Simulation summary

compound  symmetry  functional  result
PdNi2Sn  Fm-3m  PBE  unit cell volume (Z = 4) 227.2 Å³
NaMgCuF6  P312  HISS  unit cell volume (Z = 1) 111.8 Å³